Computed values

With r2SCAN+U with independent particles and r2SCAN+U's gap, at 589 nm, we obtain for murdochite-type Ni6MnO8 (Fm-3m) (gap: own, wavelength: 589, thickness: 200) a refractive index at 589 nm (for photon energies below the direct gap) of 2.51 and a Δn at 589 nm (for hν < direct E_g) of 0.017.